- orthorhombic NiZnSi (space group Imma), in the NiZnGa lattice: PBEsol+DMFT Sommerfeld coefficient γ 3.888 mJ/(mol K²)
- monoclinic SrMg3Sn2 (space group C2/m): DFT-r2SCAN E_above_hull 35 meV/atom, atomization energy per atom 2.67 eV/atom, density of states at the Fermi level 0.26 per eV per atom, unenhanced Sommerfeld coefficient γ 3.72 mJ/(mol K²), mass per unit volume 4.06 g/cm^3, formation enthalpy with spin-orbit coupling -0.431 eV/atom
- glassy Fe0.55Si0.45: DFT-r2SCAN (remark: a learned potential made the glass; some cells are partly ordered) vibrational entropy at 300 K 3.02 k_B per atom, ZPE 46.3 meV/atom
- tetragonal MgPd7Sb2 (space group I4/mmm): DFT-r2SCAN E_above_hull 51 meV/atom, atomization energy per atom 4.01 eV/atom, density of states at the Fermi level 0.29 per eV per atom, unenhanced Sommerfeld coefficient γ 6.8 mJ/(mol K²), mass per unit volume 9.56 g/cm^3, formation enthalpy with spin-orbit coupling -0.455 eV/atom